Computed values

Ta₂V₃Cu (R3̄m)
functional: PET-OMat-S (machine-learned potential)
unit cell volume (hexagonal axes, Z = 3): 266.2 Å³